Calculated properties

tetragonal Rh$_{8}$Pt [I4/mmm]
functional: r²SCAN
remark: metallic, and in good metals electrons carry most of the heat
bulk over shear modulus: 1.81
longitudinal sound speed: 6.02 km/s
transverse sound speed: 3.40 km/s
mean sound speed: 3.78 km/s
Debye temperature: 468 K
minimum lattice thermal conductivity: 1.2 W/(m K)

tetragonal ScRu$_{2}$Ga [P4/mmm]
functional: r²SCAN
interband ε2 (0.5 eV): 60
interband ε2 (0.75 eV): 27
interband ε2 (1 eV): 20
interband ε2 (1.25 eV): 19
interband ε2 (1.5 eV): 15
interband ε2 (2 eV): 7.8

rhombohedral InGaSe$_{3}$ [R3m]
functional: HSE06
calculated band gap: 1.17 eV

Tl2US4 [Pbam]
functional: r2SCAN+rVV10
field gradient Vzz (Tl): -5.54 ×10²¹ V/m²
field gradient's asymmetry (Tl): 0.46

rhombohedral Tl$_{3}$UNp$_{3}$S$_{8}$ [R$\bar{3}$m]
functional: r2SCAN+rVV10
plasma frequency: 1.10 eV
rms Fermi velocity: 2.45 ×10⁵ m/s
resistivity times mean free path: 103 ×10⁻¹⁶ Ω m²
lowest plasma frequency: 0.06 eV
highest plasma frequency: 1.35 eV
resistivity times mean free path along best axis: 69.1 ×10⁻¹⁶ Ω m²

CdPaTaO6 [P-31c]
functional: HSE06
calculated band gap: 4.78 eV

rhombohedral Mg$_{2}$Au$_{4}$ZnIn [R$\bar{3}$m]
functional: r²SCAN
permittivity at 633 nm (ε1): -26
permittivity at 633 nm (ε2): 27

tetragonal Sc$_{2}$RePt$_{3}$Si$_{4}$ [P$\bar{4}$m2]
functional: MACE-MPA-0 (machine-learned potential)
energy of formation: -0.87 eV per atom

triclinic Ca$_{2}$Mo$_{3}$O$_{8}$ [P$\bar{1}$]
functional: r2SCAN+U
volume: 13.4 Å³ per atom

Mg4ZnO5 [C2/m]
functional: r2SCAN+rVV10
calculated least direct gap: 4.78 eV

Re(0001) on Sr-ended SrSnO$_{3}$(010) (orthorhombic perovskite type)
functional: r2SCAN+rVV10
spacing: 2.43 Å

cubic RhIn$_{2}$ [Fm$\bar{3}$m]
functional: GGA-PBEsol
volume: 20.6 Å³ per atom

hexagonal HfNi$_{6}$Ge$_{4}$ [P$\bar{6}$m2]
functional: HSE06
calculated band gap: 0.00 eV

2H-YCuO2 [P63/mmc]
functional: r²SCAN
mean static permittivity: 10.2
mean polar phonon: 55 meV
mean phonon: 38 meV

rhombohedral MgAl$_{2}$Se$_{4}$ [R$\bar{3}$m], scandium-on-magnesium substitution, in the growth that favours it most
functional: r2SCAN+rVV10 with HSE06 band edges
remark: further charges may be stable
formation energy with Fermi level in mid gap: -0.39 eV

trigonal CaPtIrO$_{6}$ [P$\bar{3}$1c], at 600 K
functional: r²SCAN
median free path (heat carriers): 16 nm
median speed (heat carriers): 2.4 km/s
median lifetime (heat carriers): 6.5 ps